Calculations on ZnPdF4 (space group C2/c) with r²SCAN yield a magnetic moment of 0.0 μB/atom.

Calculations on Ag6Ta12N5 (space group #12) with PBEsol yield a magnetic moment of 0.0 μB/atom.

Calculations on Rh2CoSe4 (space group #12) with r²SCAN yield a magnetic moment of 0.0 μB/atom.

With r²SCAN, we obtain for ScYSe2 (space group #160) a magnetic moment of 0.0 μB/atom.

Calculations on RhY2Si2 (space group #12) with r2SCAN+rVV10 yield a magnetic moment of 0.1 μB/atom.

Calculations on CrSr2SbO6 (space group #225) with r2SCAN+U yield a magnetic moment of 0.0 μB/atom.

With r²SCAN, we obtain for IrFeSc2 (space group #123) a magnetic moment of 0.4 μB/atom.

With BEEF-vdW, we obtain for ZnAuRhV (space group #119) a magnetic moment of 0.3 μB/atom.

With r²SCAN, we obtain for Gd4O5 (space group #71) a magnetic moment of 0.0 μB/atom.

Calculations on VCrAlB2 (space group Cmcm) with r²SCAN yield a magnetic moment of 0.0 μB/atom.

Calculations on Tb7Se8 (space group Fm-3m) with r²SCAN (remark: 4f moments left out) yield a magnetic moment of 0.0 μB/atom.

With r2SCAN+U, we obtain for MnCoLiO4 (space group #74) a magnetic moment of 0.0 μB/atom.